DFT results

V2Te (I4/mmm) was studied in HSE06, where its conventional cell volume equals 92.84 Å³ and its number of atoms in the cell equals 6.
TiAl3-type Pd3In was studied in rev-vdW-DF2, where its unit cell volume (8 atoms) equals 130.5 Å³.
γ-aluminum oxyhydroxide (No. 36) was studied in r2SCAN+D4, where its cell volume (Z = 4) equals 126.6 Å³.
Zn2In2GaGe (No. 1) was studied in PBEsol, where its cell volume (Z = 1) equals 117.0 Å³.
Within PET-MAD-S 1.6 (machine-learned potential), BaAu2GaIn (F222) is found to have a volume of the conventional unit cell (20 atoms) of 496.1 Å³.
ErMo3 (No. 85) was studied in r²SCAN, where its cell volume V equals 1561 Å³ and its number of formula units Z equals 20.
AgSnSb (No. 216) was studied in r²SCAN, where its cell volume equals 316.0 Å³ and its number of atoms in the cell equals 12.
Within PBE, BaPbTi2O6 (No. 99) (remark: doubtful: it relaxed to a cell whose proportions differ from the given one's by over 8%) is found to have a unit cell volume (10 atoms) of 140.1 Å³ and a volume per atom of 14.01 Å³.
ordered NiSb0.5As0.5 (No. 187) was studied in MACE-MPA-0 (machine-learned potential), where its conventional cell volume (4 atoms) equals 64.64 Å³ and its volume per atom equals 16.16 Å³.
Within r2SCAN+rVV10, LaYHfSe5 (No. 11) is found to have a volume of the conventional unit cell of 419.8 Å³, a number of atoms in the cell of 16 and a volume per atom of 26.24 Å³.
FeB-type zirconium monosilicide was studied in PBE, where its cell volume equals 142.1 Å³ and its number of atoms in the cell equals 8.
Within r2SCAN+rVV10, KZnSbSe3 (No. 11) is found to have a volume of the unit cell (Z = 2) of 348.8 Å³ and a volume per atom of 29.07 Å³.
MnRhGe (No. 46) was studied in r²SCAN, where its cell volume (36 atoms) equals 529.9 Å³.
tetrairon nitride (No. 139) was studied in r²SCAN, where its cell volume V (10 atoms) equals 107.4 Å³ and its volume per atom equals 10.74 Å³.
Within r2SCAN+U, double perovskite strontium copper tellurate is found to have a volume of the unit cell of 251.2 Å³, a number of atoms in the cell of 20 and a volume per atom of 12.56 Å³.
NaLaSiO4 (No. 62) was studied in r²SCAN, where its unit cell volume equals 373.0 Å³, its number of atoms in the cell equals 28 and its volume per atom equals 13.32 Å³.
Within r²SCAN, Sc2Rh3Au3 (No. 47) is found to have a unit cell volume of 128.7 Å³ and a number of atoms in the cell of 8.
InTaO3 (C2/m) was studied in r²SCAN, where its cell volume V equals 680.7 Å³ and its number of formula units Z equals 8.
Within r²SCAN, ordered PbMg3Se3.5S0.5 (No. 8) is found to have a unit cell volume (32 atoms) of 720.6 Å³ and a volume per atom of 22.52 Å³.
Mg8TiSn7N16 (No. 1) was studied in r²SCAN, where its unit-cell volume (32 atoms) equals 439.4 Å³.
Within r²SCAN, Mo9NiSi6 (No. 121) is found to have a volume of the conventional unit cell (32 atoms) of 445.8 Å³.
LiHg2 (No. 191) was studied in r²SCAN, where its volume of the conventional unit cell (3 atoms) equals 64.17 Å³ and its volume per atom equals 21.39 Å³.
Within r²SCAN, iron carbodiimide (No. 194) (remark: not the ground state) is found to have a unit cell volume (Z = 2) of 82.60 Å³.
Within r²SCAN, Mg3Y3RhCuZn (No. 190) is found to have a unit-cell volume of 384.8 Å³ and a number of atoms in the cell of 18.
Within PBEsol+D3, zinc-blende gallium nitride is found to have a volume of the unit cell (Z = 4) of 93.56 Å³.
Within r²SCAN, SrPd4Sb2 (No. 136) is found to have a unit cell volume of 282.2 Å³, a number of atoms in the cell of 14 and a volume per atom of 20.16 Å³.
Within BEEF-vdW, Ca3Zn3Cd (Imm2) is found to have a conventional cell volume of 373.3 Å³, a number of formula units Z of 2 and a volume per atom of 26.66 Å³.
Within r²SCAN, PtTiN2 (R-3m) is found to have a unit-cell volume (hexagonal axes, Z = 3) of 126.4 Å³.
3R-LaCuO2 was studied in HSE06, where its unit cell volume (hexagonal axes) equals 216.8 Å³ and its number of formula units Z equals 3.
BiAlO3 (No. 99) was studied in PBEsol, where its unit-cell volume (Z = 1) equals 58.38 Å³ and its volume per atom equals 11.68 Å³.
Within r²SCAN, Rh2Pt4In7Sn (No. 6) is found to have a unit cell volume of 291.6 Å³ and a number of atoms in the cell of 14.
Within PET-MAD-S 1.6 (machine-learned potential), Ru3Ag (No. 71) is found to have a cell volume (Z = 2) of 119.0 Å³.